Calculated properties

Formula & Symmetry & Case & Theory & Remark & Result \\
\hline
lanthanum rhodate (010) surface & Pnma & a half layer of Rh termination above O, from the bulk band edges & r²SCAN & - & surface electron affinity 4.97 eV \\
Ba$_{3}$CaTi$_{2}$O$_{8}$ & P-3m1 & - & r²SCAN & has imaginary modes & electronic permittivity 3.68; refractive index 1.92; birefringence 0.104; reflectance below the gap 0.099; electronic polarisability 26.3 Å³ per formula unit; highest polar longitudinal frequency 896 cm-1 \\